First-principles data

crystal  symmetry  system  method  band gap of the bands used, in HSE06 with spin-orbit coupling [eV]
Cd₄SbP₃  No. 7  temperature: 600, bands: hse06, carriers: holes, doping: 19  r²SCAN's bands fitted to HSE06's (with spin-orbit coupling)  0.84
cubic GaAs  -  -  r²SCAN's bands fitted to HSE06's (with spin-orbit coupling)  1.26
Y3AgCuAuTe6  P3  temperature: 900, bands: hse06, carriers: holes, doping: 19  r²SCAN's bands fitted to HSE06's (with spin-orbit coupling)  1.11
KCu2NbSe4  Ama2  -  r²SCAN's bands fitted to HSE06's (with spin-orbit coupling)  2.26
CdAlSbTe  R3m  temperature: 600, bands: hse06, carriers: electrons, doping: 19  r²SCAN's bands fitted to HSE06's (with spin-orbit coupling)  1.52
CsAu  No. 225  temperature: 600, bands: hse06, carriers: electrons, doping: 19  r²SCAN's bands fitted to HSE06's (with spin-orbit coupling)  2.33
Cu₂HgSiTe₃S  No. 8  -  r²SCAN's bands fitted to HSE06's (with spin-orbit coupling)  0.70
YAgTe₂  No. 113  temperature: 600, bands: hse06, carriers: holes, doping: 19  r²SCAN's bands fitted to HSE06's (with spin-orbit coupling)  1.38
CuAu-ordered CuInS₂  No. 115  -  r²SCAN's bands fitted to HSE06's (with spin-orbit coupling)  1.19
stannite Cu₂HgSiTe₄  No. 121  temperature: 600, bands: hse06, carriers: electrons, doping: 19  r²SCAN's bands fitted to HSE06's (with spin-orbit coupling)  0.65